Calculated properties

* MoYGe3 in P6_3/mmc, hexagonal: r²SCAN R(450 nm) 53 %, R(550 nm) 50 %, R(633 nm) 47 %, R(650 nm) 47 %
* InBiSe2 in R3m, rhombohedral: r²SCAN Frohlich parameter (hole) 0.57, Frohlich parameter (electron) 0.55
* Pd2Mg3La2 in C2/m, monoclinic: r²SCAN unscreened Drude plasma energy 3.41 eV, minimum unscreened plasma energy over polarizations 2.52 eV, lowest plasmon excitation energy 10.70 eV, plasmonic FOM (−Re ε/Im ε) at 633 nm 0.43, solar absorptance of an opaque sample 38 %, VLT (10 nm film) 28 %
* VAlCa2O5 in Cm, monoclinic: r2SCAN+U and HSE06 strongest IR peak position 584 cm^-1, integrated intensity of the strongest infrared absorption band 937 km/mol, total intensity of the IR-active modes 7569 km/mol, highest infrared-active longitudinal optical mode frequency 901 cm^-1